First-principles data

We ran r2SCAN+rVV10 on non-crystalline Zr0.87Y0.13O1.935 (remark: a learned potential made the glass) and found that its mean Born charge (O) is -2.58 e, its mean Born charge (Y) is 3.99 e and its mean Born charge (Zr) is 5.16 e.

We ran r2SCAN+rVV10 on non-crystalline Si0.61Al0.3Ge0.09O1.85 (remark: a learned potential made the glass) and found that its mean Born charge (Al) is 2.67 e, its mean Born charge (Ge) is 3.20 e, its mean Born charge (O) is -1.65 e and its mean Born charge (Si) is 3.21 e.

We ran r2SCAN+rVV10 on non-crystalline N0.31H0.26Si0.23C0.2 (ρ = 2.621 g/cm³) (remark: a learned potential made the glass) and found that its mean Born charge (C) is -0.20 e, its mean Born charge (H) is 0.11 e, its mean Born charge (N) is -2.37 e and its mean Born charge (Si) is 3.23 e.

We ran r2SCAN+rVV10 on melt-quenched amorphous MgAlBSiOx (Mg:Al:B:Si = 44:34:14:8) (remark: a learned potential made the glass) and found that its mean Born charge (Al) is 2.64 e, its mean Born charge (B) is 2.10 e, its mean Born charge (Mg) is 2.01 e, its mean Born charge (O) is -1.76 e and its mean Born charge (Si) is 3.01 e.

When non-crystalline B0.56La0.37Si0.07OxNy (N/(N+O) = 0.3) is calculated with r2SCAN+rVV10 (remark: a learned potential made the glass), the mean Born charge (B) is 2.07 e, the mean Born charge (La) is 4.06 e, the mean Born charge (N) is -2.37 e, the mean Born charge (O) is -2.08 e and the mean Born charge (Si) is 3.30 e.

When non-crystalline La0.61Zr0.39O1.695 is calculated with r2SCAN+rVV10 (remark: a learned potential made the glass), the mean Born charge (La) is 4.18 e, the mean Born charge (O) is -2.65 e and the mean Born charge (Zr) is 4.97 e.

We ran r2SCAN+rVV10 on non-crystalline SiOxNy (N/(N+O) = 0.18) (remark: a learned potential made the glass) and found that its mean Born charge (N) is -1.99 e, its mean Born charge (O) is -1.70 e and its mean Born charge (Si) is 3.21 e.

When non-crystalline Hf0.78Ba0.22O1.78 is calculated with r2SCAN+rVV10 (remark: a learned potential made the glass), the mean Born charge (Ba) is 2.82 e, the mean Born charge (Hf) is 4.75 e and the mean Born charge (O) is -2.43 e.

When amorphous Hf oxynitride with 50% N is calculated with r2SCAN+rVV10 (remark: a learned potential made the glass), the mean Born charge (Hf) is 4.91 e, the mean Born charge (N) is -3.38 e and the mean Born charge (O) is -2.74 e.

We ran r2SCAN+rVV10 on non-crystalline As27Ge18Se55 (remark: a learned potential made the glass) and found that its mean Born charge (As) is 1.02 e, its mean Born charge (Ge) is 2.36 e and its mean Born charge (Se) is -1.26 e.

When a-Si$_{0.93}$Ti$_{0.07}$O$_x$ is calculated with r2SCAN+rVV10 (remark: a learned potential made the glass; the cells have voids), the mean Born charge (O) is -1.64 e, the mean Born charge (Si) is 3.26 e and the mean Born charge (Ti) is 3.54 e.

We ran r2SCAN+rVV10 on non-crystalline As18Ge46Se36 (remark: a learned potential made the glass) and found that its mean Born charge (As) is -0.51 e, its mean Born charge (Ge) is 1.70 e and its mean Born charge (Se) is -1.87 e.

When non-crystalline Hf0.55Si0.34Al0.11O1.945 is calculated with r2SCAN+rVV10 (remark: a learned potential made the glass), the mean Born charge (Al) is 2.91 e, the mean Born charge (Hf) is 4.71 e, the mean Born charge (O) is -2.10 e and the mean Born charge (Si) is 3.45 e.

When amorphous Si78B13Ca9 oxynitride with 71% N is calculated with r2SCAN+rVV10 (remark: a learned potential made the glass), the mean Born charge (B) is 1.98 e, the mean Born charge (Ca) is 2.44 e, the mean Born charge (N) is -2.31 e, the mean Born charge (O) is -1.97 e and the mean Born charge (Si) is 3.25 e.

We ran r2SCAN+rVV10 on non-crystalline Si0.58Al0.42OxNy (N/(N+O) = 0.47) (remark: a learned potential made the glass) and found that its mean Born charge (Al) is 2.80 e, its mean Born charge (N) is -2.26 e, its mean Born charge (O) is -1.93 e and its mean Born charge (Si) is 3.19 e.